1. Cs<sub>2</sub>Mn(SO<sub>4</sub>)<sub>2</sub>·6H<sub>2</sub>O [P2<sub>1</sub>/c]: r2SCAN+U √⟨u_a²⟩ of Cs at 298 K 0.169 angstrom, √⟨u_b²⟩ of Cs at 298 K 0.168 angstrom, Cs c-axis RMS displacement at 298 K 0.169 angstrom, √⟨u_a²⟩ of Mn at 298 K 0.143 angstrom, √⟨u_b²⟩ of Mn at 298 K 0.142 angstrom, Mn c-axis RMS displacement at 298 K 0.134 angstrom
2. LaIrZn<sub>2</sub>Al [Imm2]: r²SCAN density of states at the Fermi energy including spin-orbit interaction 0.52 per eV per atom, atomisation energy per atom including spin-orbit effects 3.91 eV/atom
3. FeCo<sub>2</sub>Ni [Cmme]: r²SCAN magnetization M 1.80 Bohr magnetons per atom
4. InGa<sub>3</sub>Al<sub>4</sub>As<sub>8</sub> [C2], Al<sub>Ga</sub><sup>0</sup> defect (site 1 of 2), 32-atom supercell: TASK calculated largest spacing between adjacent energy levels near the Fermi level 1.867 eV, calculated E<sub>LUMO</sub> − E<sub>HOMO</sub> 1.867 eV
5. Cu2CdGeTe2Se2 [C2]: r2SCAN+rVV10 effective electron mass along a* 0.054 m0, effective mass of electrons along the crystallographic b axis 0.071 m0, conduction-band effective mass along c 0.071 m0
6. CrSBr (chromium sulfide bromide) [Pmmn], at 300 kelvin: r2SCAN+rVV10 median speed of heat-carrying phonons along the highest-κ direction 2.5 km s⁻¹, median phonon lifetime (heat-carrying modes, κ<sub>max</sub> direction) 14 ps
7. C<sub>9</sub>H<sub>14</sub>ClNO<sub>4</sub> [P-1]: r2SCAN+rVV10 shifted to the HSE06 gap principal refractive index at 589 nm (26° from a) 1.57, refractive index for 589 nm light polarised at an angle of 22° to the b-axis 1.78, 589 nm refractive index for polarization 24° off the c-axis 1.79
8. PbNiPdO<sub>4</sub> [Imma]: r2SCAN+U minimum palladium–oxygen bond distance d<sub>min</sub> 2.03 angstrom, minimum nickel–oxygen bond distance d<sub>min</sub> 2.10 angstrom, minimum lead–oxygen bond distance d<sub>min</sub> 2.22 angstrom
9. LaCrFeC2 [I-4m2]: r²SCAN width of the hyperbolic frequency range 0.00 eV, interband ε<sub>2</sub> averaged over 800–2500 nm 31
10. V<sub>3</sub>Cr<sub>2</sub>Rh [P4/mmm]: r²SCAN ⟨q<sub>Bader</sub>⟩(V) 0.66 e, ⟨q<sub>Bader</sub>⟩(Cr) -0.37 e, ⟨q<sub>Bader</sub>⟩(Rh) -1.23 e
11. Nb2Mn [I4/mmm]: PET-OMat-S (machine-learned potential) lowest zone-centre optic mode frequency (negative when imaginary) 180.6 cm⁻¹
12. BiRhO<sub>4</sub> [I4<sub>1</sub>md]: r²SCAN crystallographic density D<sub>x</sub> 8.45 g/cm3, decomposition energy (negative if stable) 118 meV per atom, cohesive energy E<sub>c</sub> 4.11 eV/atom
13. Sb<sub>2</sub>AsP [Cm]: r2SCAN+rVV10 E_above_hull 57 meV per atom, cohesive energy E<sub>c</sub> 3.00 eV/atom, crystallographic density D<sub>x</sub> 5.50 g/cm3, ΔH<sub>f</sub> (incl. SOC) 0.055 eV/atom
14. CaLaAuSi3 [Fmmm]: r²SCAN second-order elastic constant C<sub>11</sub> 203 GPa, second-order elastic constant C<sub>12</sub> 38.4 GPa, second-order elastic constant C<sub>13</sub> 65.5 GPa, second-order elastic constant C<sub>22</sub> 123 GPa, second-order elastic constant C<sub>23</sub> 39.4 GPa, second-order elastic constant C<sub>33</sub> 199 GPa
15. Ba3MnVO8 [R-3m], random alloy: r2SCAN+U average magnitude of the local Mn spin moment (atomic spheres) 1.53 μB
16. Ca<sub>2</sub>CrSbO<sub>6</sub> [P2<sub>1</sub>/m], at 600 kelvin: r2SCAN+U κ<sub>L</sub> along a 3.4 W/mK, lattice thermal conductivity along the b axis 4.0 W/mK, lattice part of the thermal conductivity along c 3.4 W/mK